First-principles data

Task: estimate the r²SCAN+U result for RbW3Cl9 (P-3).
Answer: computed band gap 2.12 eV

Task: estimate the HSE06 result for Co$_{2}$O$_{4}$Pa (Imma, no. 74).
Answer: computed band gap 1.47 eV

Q: What does r²SCAN give for CMo$_{2}$Si$_{2}$Y (P4/mmm, no. 123)?
A: The computed band gap is 0.00 eV.

Task: estimate the HSE06 result for Ca$_{2}$Ge$_{3}$Ir$_{4}$Sn (P$\bar{4}$m2, no. 115).
Answer: computed band gap 0.00 eV

Task: estimate the LDA result for O$_{8}$Sr$_{3}$Ta$_{2}$ (R$\bar{3}$m, no. 166).
Answer: computed band gap 4.02 eV

Q: What does HSE06 give for Ge$_{2}$Se$_{5}$Tl$_{2}$ (C2/c, no. 15)?
A: The computed band gap is 2.12 eV.
When Ge2Se5Tl2 (monoclinic) is measured, the band gap is 2.0 eV.

Q: What does HSE06 give for RbClO4 (I41/amd)?
A: The computed band gap is 7.77 eV.

Task: estimate the B3PW91 result for Al$_{4}$As$_{4}$MgSe (R3m, no. 160) (at the lattice parameters of CdAl$_{4}$As$_{4}$Se).
Answer: computed band gap 2.56 eV